| Formula | Symmetry | Functional | Remark | Result |
|---|---|---|---|---|
| Si3Ge2Sn | Imm2, orthorhombic | r2SCAN | - | unit cell volume (12 atoms) 278.5 Å³; volume per atom 23.21 Å³ |
| S (sulfur) | P3121, trigonal | r2SCAN | doubtful: it relaxed to a cell whose proportions differ from the given one's by over 8% | cell volume V 82.67 Å³; number of atoms in the cell 3; volume per atom 27.56 Å³ |